First-principles data

Within r2SCAN meta-GGA, CaPdRhGe2 [I-4m2] is found to have a volume of the conventional unit cell (Z = 2) of 181.7 Å³.
Within r2SCAN meta-GGA, K3Au5 [P-6m2, No. 187] is found to have a unit cell volume of 203.7 Å³ and a number of formula units Z of 1.
Al2B2N3P [Amm2, No. 38] was studied in DFT (PBEsol), where its volume of the unit cell (Z = 2) equals 158.1 Å³.
Within r2SCAN meta-GGA, Ta4BeGe [P4/mcc, No. 124] is found to have a unit cell volume (Z = 2) of 188.5 Å³ and a volume per atom of 15.71 Å³.